{"compound": "In4Ga4As3Sb5", "space_group": "P1", "system": "P substituting for As (site 2 of 2), 1 in 6", "method": "PET-OMat-S+D3(BJ) (machine-learned potential)", "substitution energy E_sub [eV]": -0.03}
{"compound": "indium orthoniobate (InNbO₄)", "space_group": "P2/c", "system": "niobium-site rhenium (Re(Nb)), 1 in every 4 substituted", "method": "BLYP", "remark": "doubtful: it includes the strain energy of another functional's geometry", "substitution energy E_sub [eV]": 4.83}
{"compound": "Rh₂CaBa₃O₉", "space_group": "P-3m1", "system": "rhodium-site nickel (Ni(Rh)), 1 in every 4 substituted", "method": "WC", "remark": "doubtful: it includes the strain energy of another functional's geometry", "substitution energy E_sub [eV]": 0.82}
{"compound": "Sr₂GeAsSb", "space_group": "P-1", "system": "germanium-site gold (Au(Ge)), 1 in every 6 substituted", "method": "vdW-DF2", "remark": "doubtful: it includes the strain energy of another functional's geometry", "substitution energy E_sub [eV]": -0.61}
{"compound": "TiHf₂C₃", "space_group": "P-3m1", "system": "carbon-site phosphorus (P(C)) (site 3 of 4), 1 in every 24 substituted", "method": "r²SCAN", "substitution energy E_sub [eV]": 0.97}
{"compound": "Sn₆AuCo", "space_group": "R-3", "system": "gold-site platinum (Pt(Au)), 1 in every 4 substituted", "method": "r²SCAN", "remark": "doubtful", "substitution energy E_sub [eV]": -0.51}
{"compound": "NbMoRuC", "space_group": "P-6m2", "system": "Ta substituting for Nb, 1 in 8", "method": "r²SCAN", "substitution energy E_sub [eV]": -0.15}
{"compound": "Y₂SrS₃", "space_group": "P-3m1", "system": "sulfur-site phosphorus (P(S)) (next to 6 Y), 1 in every 12 substituted", "method": "r²SCAN", "substitution energy E_sub [eV]": 0.37}